formula  space group  case  method  result
GaCu₂Ti  Fm-3m  -  DFT-PBEsol  softest optical mode frequency at q = 0 (negative if unstable) 151.2 cm^-1; direction-averaged CLTE at room temperature 12.95 ×10⁻⁶ K⁻¹; mode-averaged Grüneisen parameter at room temperature 1.954; CP(T = 300 K) 97.20 J/(mol K); S(298.15 K) 134.92 J/(mol K)
AlCaSiH  P3m1  -  PET-OMAD-S (machine-learned potential)  softest optical mode frequency at q = 0 (negative if unstable) 183.3 cm^-1; direction-averaged CLTE at room temperature 17.68 ×10⁻⁶ K⁻¹; α⊥c(300 K) 6.347 ×10⁻⁶ K⁻¹; linear thermal expansion coefficient parallel to the c axis at room temperature 40.34 ×10⁻⁶ K⁻¹; mode-averaged Grüneisen parameter at room temperature 1.407; CP(T = 300 K) 75.04 J/(mol K)
BeAu₂  I4/mmm  element: Au  PBEsol, harmonic, at constant volume  isochoric heat capacity at T = 298 K from harmonic lattice dynamics (DFT-PBEsol) 69.3 J/(mol K)
B2 rhodium aluminide (RhAl)  Pm-3m  pressure: 1.5 GPa  PET-OMAD-S (machine-learned potential)  direction-averaged CLTE at room temperature 9.258 ×10⁻⁶ K⁻¹; mode-averaged Grüneisen parameter at room temperature 1.924; CP(T = 300 K) 45.22 J/(mol K); S(298.15 K) 50.34 J/(mol K)